DFT results

Calculations on a neutral oxygen vacancy (site 2 of 3) in Ba3CoMn2O9 (space group No. 160) (30-atom supercell, referenced to the pure elements) with PBEsol yield a formation energy E_f of 2.6 eV.

With MACE-MPA-0 (machine-learned potential), we obtain for a neutral zirconium self-interstitial in N2OZr2 (space group No. 139) (25-atom supercell, referenced to the pure elements) a formation energy E_f of 0.4 eV.

With r2SCAN+rVV10, we obtain for a neutral Ga vacancy in HgGa4As4Se (space group R3m) (site 3a at 0 0 0.59, Ga-rich) (remark: ends as Se on Ga's site beside a vacancy of Se) a formation energy E_f of 2.9 eV.

Calculations on neutral strontium on the gallium site in GaOSr3 (space group No. 221) (40-atom supercell, referenced to the pure elements) with PBEsol (remark: doubtful) yield a formation energy E_f of 2.3 eV.

Calculations on a neutral nitrogen interstitial defect in InPdTi (space group No. 194) (36-atom supercell, referenced to the pure elements) with HSE06 (remark: doubtful: it includes the strain energy of another functional's geometry) yield a formation energy E_f of 0.0 eV.

Calculations on a neutral fluorine self-interstitial in F5Pd (space group No. 15) (supercell size: 36 atoms, chemical potential limit: Pd-rich) with LDA (remark: doubtful: it includes the strain energy of another functional's geometry) yield a formation energy E_f of 1.4 eV.

With r2SCAN, we obtain for a neutral aluminum vacancy (site 2 of 4) in Al7Ti (space group No. 12) (supercell size: 32 atoms, chemical potential limit: Al-rich) a formation energy E_f of 0.8 eV.

Calculations on neutral indium on the iridium site in CIn2Ir2Ni4 (space group No. 123) (36-atom supercell, referenced to the pure elements) with PBEsol yield a formation energy E_f of 1.4 eV.

With HSE06, we obtain for neutral phosphorus on the germanium site in a sheet of germanium monophosphide (GeP) (supercell size: 48 atoms, chemical potential limit: P-rich) (remark: doubtful: it includes the strain energy of another functional's geometry) a formation energy E_f of 1.4 eV.

Calculations on a neutral oxygen vacancy (next to 1 Mn and 1 W) in Ba3Mn2O9W (space group No. 164) (30-atom supercell, referenced to the pure elements) with r2SCAN yield a formation energy E_f of 5.0 eV.

With PBEsol, we obtain for a neutral indium vacancy (site 1 of 4) in As5Ga2In4P (space group No. 25) (24-atom supercell, referenced to the pure elements) a formation energy E_f of 3.3 eV.

Calculations on a neutral Pb-on-S antisite in Pb2STe (space group R-3m) (32-atom cell, from the pure elements) with HSE06 (remark: doubtful: it includes the strain energy of another functional's geometry) yield a formation energy E_f of 3.1 eV.

Calculations on a neutral oxygen vacancy (site 3 of 3) in double perovskite IrLa2NaO6 (40-atom supercell, referenced to the pure elements) with vdW-DF2 (remark: doubtful: it includes the strain energy of another functional's geometry) yield a formation energy E_f of 3.9 eV.

With PET-OMat-S (machine-learned potential), we obtain for neutral vanadium on the germanium site in Ge2NSc2V2 (space group No. 139) (35-atom supercell, referenced to the pure elements) a formation energy E_f of 3.0 eV.

Calculations on neutral molybdenum on the vanadium site in C2MoTaV (space group No. 160) (35-atom supercell, referenced to the pure elements) with PET-MAD-S 1.6 (machine-learned potential) yield a formation energy E_f of 1.2 eV.

Calculations on neutral arsenic on the phosphorus site (site 2 of 2) in Al6As3GaP4 (space group No. 44) (28-atom supercell, referenced to the pure elements) with r2SCAN yield a formation energy E_f of 0.2 eV.

With HSE06, we obtain for a neutral In vacancy in Ti3InO (space group Cmcm) (30-atom cell, from the pure elements) (remark: doubtful: it includes the strain energy of another functional's geometry) a formation energy E_f of 2.6 eV.

Calculations on a neutral hydrogen vacancy in H7Mg3Re (space group No. 194) (2c position, (x, y, z) = (1/3, 2/3, 0.25), hydrogen-rich regime) with r2SCAN (remark: Another defect let the crystal relax to a form that is 2 meV per atom lower, so the crystal is unstable at 0 K, and these numbers are for the undistorted form) yield a formation energy E_f of 1.2 eV.

With PBEsol, we obtain for a neutral titanium vacancy in SnTiV2 (space group No. 131) (32-atom supercell, referenced to the pure elements) a formation energy E_f of 1.5 eV.

With TM, we obtain for a neutral zinc vacancy in Al3Sc2Zn (space group No. 25) (36-atom supercell, referenced to the pure elements) (remark: doubtful: it includes the strain energy of another functional's geometry) a formation energy E_f of 1.8 eV.

With r2SCAN, we obtain for a neutral N vacancy in eta-Ta2N3 (space group Pnma) (site 4c at 0.28 0.25 0.2, N-rich) (remark: Another defect let the crystal relax to a form that is 3 meV per atom lower, so the crystal may be unstable, though in a metal so small a gain may come from the sampling of k-points) a formation energy E_f of 1.5 eV.

Calculations on a neutral oxygen vacancy in GdHf2LaO7 (space group No. 74) (Wyckoff 4e, x = 0, y = 0.25, z = 0.83, oxygen-rich growth conditions) with r2SCAN yield a formation energy E_f of 6.3 eV.

With HSE06, we obtain for a neutral Rh-on-Cu antisite (site 1 of 2) in TaRhCu2 (space group I-4m2) (36-atom cell, from the pure elements) (remark: doubtful: it includes the strain energy of another functional's geometry) a formation energy E_f of -1.5 eV.

Calculations on neutral aluminum on the silver site (5-fold site) in Ag2Al2Ba (space group No. 129) (30-atom supercell, referenced to the pure elements) with vdW-DF-C09 (remark: doubtful: it includes the strain energy of another functional's geometry) yield a formation energy E_f of -0.2 eV.

With r2SCAN, we obtain for a neutral Ag vacancy in AgPdZr2F11 (space group C2/m) (Ag-rich) a formation energy E_f of 0.9 eV.

Calculations on a neutral In-on-Te antisite in In2TeS (space group Pmn21) (32-atom cell, from the pure elements) with WC (remark: doubtful: it includes the strain energy of another functional's geometry) yield a formation energy E_f of 1.6 eV.

With r2SCAN, we obtain for a neutral germanium vacancy (site 2 of 3) in Ge5Si7 (space group No. 3) (supercell size: 48 atoms, chemical potential limit: Ge-rich) (remark: doubtful) a formation energy E_f of 3.6 eV.

Calculations on a neutral lanthanum vacancy in In2La (space group No. 74) (La-rich conditions) with r2SCAN yield a formation energy E_f of 2.7 eV.

With r2SCAN, we obtain for a neutral Ni vacancy in Ni4CuIn (space group F-43m) (24-atom cell, from the pure elements) (remark: doubtful) a formation energy E_f of 0.7 eV.

With HSE06, we obtain for a neutral niobium vacancy (site 2 of 3) in Ge7Nb10 (space group No. 162) (supercell size: 34 atoms, chemical potential limit: Ge-rich) (remark: doubtful: it includes the strain energy of another functional's geometry) a formation energy E_f of 1.3 eV.

Calculations on neutral vanadium on the gallium site in GaMnV (space group No. 107) (27-atom supercell, referenced to the pure elements) with PET-OMat-S (machine-learned potential) yield a formation energy E_f of 0.0 eV.

Calculations on a neutral zinc vacancy (next to 7 Ca, 1 Sr and 6 Zn) in Ca5SrZn6 (space group No. 12) (36-atom supercell, referenced to the pure elements) with HSE06 (remark: doubtful: it includes the strain energy of another functional's geometry) yield a formation energy E_f of 0.7 eV.